InMg5Pd4 (P4/mmm) by r2SCAN → plasma frequency 6.32 eV, rms Fermi velocity 8.52 ×10⁵ m/s, resistivity times mean free path 11.9 ×10⁻¹⁶ Ω m², lowest plasma frequency 6.23 eV, highest plasma frequency 6.48 eV, resistivity times mean free path along best axis 11.3 ×10⁻¹⁶ Ω m²
AcOsH5 (Cmcm) by r2SCAN → hole mass (along c) 0.82 m_e, hole mass (along a) 4.8 m_e, hole mass (along b) 16 m_e
Cu2Te3Ti (C2/m) by r2SCAN → states at Fermi level with spin-orbit coupling 0.06 per eV per atom
Be2(BO3)F (R-3c), (0001) surface, ending in half a plane of F over Be by r2SCAN → filled surface states above valence top 1.22 eV, tensile surface stress averaged over directions -0.4 N/m